Calculated properties

Within r2SCAN+rVV10, a neutral Sb vacancy in LaSb3Te6 (space group P21/m) (Sb-rich regime) is found to have a ΔEf of 1.10 eV.
A neutral K vacancy (site 2 of 2) in K2YScTe4 (space group P2/m) (supercell size: 32 atoms, reference: pure elements) was studied in MACE-MPA-0+D3(BJ) (machine-learned potential), where its ΔEf equals 2.27 eV.
A neutral Ti vacancy (site 2 of 2) in Ti3VC3 (space group Cmcm) (supercell size: 28 atoms, reference: pure elements) was studied in PBEsol, where its ΔEf equals 7.22 eV.
A neutral Te vacancy in Ag2BeSiTe4 (space group I-4) (Te-rich regime) was studied in r2SCAN+rVV10, where its ΔEf equals 2.13 eV.
Within HSE06, neutral O at an interstitial site in SrPd6Si4 (space group P-6m2) (supercell size: 33 atoms, reference: pure elements) (remark: doubtful: it includes the strain energy of another functional's geometry) is found to have a ΔEf of -1.88 eV.
A neutral Zn vacancy in MgCdZnSe3 (space group P3m1) (supercell size: 54 atoms, reference: pure elements) was studied in LDA (remark: doubtful: it includes the strain energy of another functional's geometry), where its ΔEf equals 3.26 eV.
A neutral O vacancy in MgHf2O5 (space group Cmcm) (site 8f at 0 0.31 0.07, O-rich) was studied in r2SCAN, where its ΔEf equals 6.88 eV.
Within MACE-MPA-0 (machine-learned potential), neutral Sn on the Cu site (next to 1 Au, 2 Cu and 5 Sn) in AuCu6Sn5 (space group Pm) (supercell size: 24 atoms, reference: pure elements) is found to have a ΔEf of 0.42 eV.